{"compound": "perovskite LaScO3", "method": "r²SCAN+rVV10", "conventional cell volume (Z = 4) [Å³]": 264.2, "volume per atom [Å³]": 13.21}
{"compound": "tetragonal Nb2Mo2AgCu3", "space_group": "P4mm, no. 99", "method": "DFT (PBEsol)", "conventional cell volume [Å³]": 119.2, "number of formula units Z": 1, "volume per atom [Å³]": 14.90}
{"compound": "tetragonal ScCo2B2C", "space_group": "I4/mmm, no. 139", "method": "r2SCAN meta-GGA", "conventional cell volume (12 atoms) [Å³]": 119.4}
{"compound": "cubic In2MnZnF6", "space_group": "Fm-3m, no. 225", "method": "r²SCAN+rVV10", "conventional cell volume [Å³]": 572.6, "number of atoms in the cell": 40}
{"compound": "W3Mo", "space_group": "R-3m", "method": "EAM (force field)", "conventional cell volume (hexagonal axes) [Å³]": 190.5, "number of formula units Z": 3}
{"compound": "orthorhombic MnIrO4", "space_group": "Cmmm, no. 65", "method": "r2SCAN meta-GGA", "conventional cell volume [Å³]": 120.6, "number of atoms in the cell": 12}
{"compound": "Fe4Pt", "space_group": "R-3m", "method": "DFT (PBE)", "conventional cell volume (hexagonal axes) [Å³]": 192.2, "number of formula units Z": 3}
{"compound": "alpha-Sr3(PO4)2", "method": "PBE+D3", "conventional cell volume (hexagonal axes) [Å³]": 500.8, "number of formula units Z": 3}